- SrCoNiSi$_{2}$ (I-4m2): DFT-r2SCAN states at the Fermi level 0.40 per eV per atom
- Y4ScMg5 (P4/mmm): DFT-r2SCAN states at the Fermi level 0.94 per eV per atom
- V$_{3}$Fe$_{4}$Al (Pmmm): DFT-r2SCAN states at the Fermi level 0.95 per eV per atom
- Ti6AlBi (Amm2, #38): DFT-r2SCAN states at the Fermi level 0.72 per eV per atom
- ScNi$_{4}$Zn (F-43m): DFT-r2SCAN states at the Fermi level 0.59 per eV per atom
- SrLaSe$_{2}$ (R-3m): r2SCAN+rVV10 states at the Fermi level 0.44 per eV per atom
- La2RuRh3Ge4 (P-4m2): DFT-r2SCAN states at the Fermi level 0.38 per eV per atom
- Pd$_{5}$Sb$_{2}$ (C2/m): DFT-r2SCAN states at the Fermi level 0.42 per eV per atom
- Ru$_{2}$ZrIn (Fm-3m): DFT-r2SCAN states at the Fermi level 0.98 per eV per atom
- Y6BiSb3Se2 (C2/m): r2SCAN+rVV10 states at the Fermi level 0.30 per eV per atom
- Rh$_{2}$AlSi (Cmcm): DFT-r2SCAN states at the Fermi level 0.31 per eV per atom
- Hf$_{2}$Co$_{5}$AlB$_{2}$ (P4/mbm): DFT-r2SCAN states at the Fermi level 0.27 per eV per atom